Computed values

| formula | space group | method | result |
|---|---|---|---|
| FeB-type zirconium monosilicide | - | DFT (r2SCAN) | ħω_max 50 meV |
| MgHf5N6 | C2/m | DFT (r2SCAN) | second-order elastic constant C44 193 GPa; second-order elastic constant C55 196 GPa; second-order elastic constant C66 179 GPa; second-order elastic constant C15 -26.8 GPa; second-order elastic constant C25 28.7 GPa; second-order elastic constant C35 -0.6 GPa |